{"compound": "tetragonal Pb2ScO3F", "space_group": "P4/nmm, no. 129", "method": "SevenNet-l3i5 (machine-learned potential)", "unit cell volume (14 atoms) [Å³]": 225.6}
{"compound": "geikielite (MgTiO3)", "space_group": "R-3, no. 148", "method": "LDA", "unit cell volume (hexagonal axes) [Å³]": 296.4, "number of formula units Z": 6}
{"compound": "orthorhombic Ge2As2SeCl4", "space_group": "Imm2, no. 44", "method": "r2SCAN+D4", "conventional cell volume [Å³]": 518.6, "number of formula units Z": 2, "volume per atom [Å³]": 28.81}
{"compound": "Na2TaBiSe6", "space_group": "R-3", "method": "PET-OMat-S (machine-learned potential)", "remark": "doubtful: it relaxed to a cell whose proportions differ from the given one's by over 8%", "cell volume V (hexagonal axes) [Å³]": 817.6, "number of formula units Z": 3}